Calculated properties

1. HfO2 (Pca21), Sc on Hf's site next to Si on Hf's site: HSE06 hybrid DFT (remark: the host may rearrange around Sc_Hf–Si_Hf(+2); the host may rearrange around Sc_Hf(+1)) E_b (Sc(Hf)[1+] + Si(Hf)[1+] ⇌ (Sc(Hf)–Si(Hf))[2+], isolated defects minus complex) 0.24 eV
2. ZrHfO4 (No. 7), Al substitutional on Zr complexed with a La substitutional on Zr (AlZr–LaZr), an ordered alloy: PBE0 (remark: the host may rearrange around Al_Zr–La_Zr(0)) E_b (Al(Zr)[0] + La(Zr)[0] ⇌ (Al(Zr)–La(Zr))[0], isolated defects minus complex) 1.58 eV